First-principles data

formula & symmetry & theory & result \\
\hline
WMoAl$_2$ & Cmmm & DFT (PBEsol) & wavenumber of the lowest-lying optical phonon at the Brillouin zone centre (negative if imaginary) -89.79 cm⁻¹ \\
VPt$_2$Au & P4/mmm & r2SCAN + spin-orbit coupling & orbital magnetic moment of vanadium with spins along the a axis 0.049 Bohr magnetons \\